DFT results

Calculations on Al5 W1 in No. 155 with LDA yield a cell volume (hexagonal axes, 18 atoms) of 268.3 Å³ and a volume per atom of 14.90 Å³.
Calculations on Al2 As1 O8 Ta1 in No. 65 with SevenNet-l3i5 (machine-learned potential) yield a volume of the conventional unit cell of 239.3 Å³ and a number of atoms in the cell of 24.
With PBE, we obtain for La2Ni5Ga5 in Amm2 a volume of the unit cell (24 atoms) of 406.8 Å³.
Calculations on Be4 C5 W3 in No. 187 with r2SCAN yield a cell volume V (12 atoms) of 101.4 Å³.
With PBEsol, we obtain for Li1 Se3 Ta1 in No. 161 a unit cell volume (hexagonal axes) of 639.7 Å³, a number of formula units Z of 6 and a volume per atom of 21.32 Å³.
With PET-OMAD-S (machine-learned potential), we obtain for C7 Si6 Sn1 in No. 160 a unit cell volume (hexagonal axes) of 466.1 Å³ and a number of formula units Z of 3.
With r2SCAN, we obtain for Cd1 Hg2 S2 Se2 Zn1 in No. 25 a volume of the unit cell (8 atoms) of 206.6 Å³.
Calculations on Cr1 Ni3 Zn2 in No. 123 with mBEEF yield a cell volume V (6 atoms) of 67.11 Å³.
With PBEsol+D3(BJ)-ATM+SOC, we obtain for Kr in No. 225 a unit-cell volume of 184.2 Å³ and a number of atoms in the cell of 4.
With HSE06, we obtain for Re3Ga in Fm-3m a cell volume of 230.5 Å³ and a number of atoms in the cell of 16.
Calculations on Hg2Zn4TeSSe4 in C2 with Stillinger-Weber (force field) yield a cell volume V of 596.9 Å³ and a number of atoms in the cell of 24.
With r2SCAN, we obtain for Ta4O5 in Cmmm a cell volume V of 219.8 Å³, a number of atoms in the cell of 18 and a volume per atom of 12.21 Å³.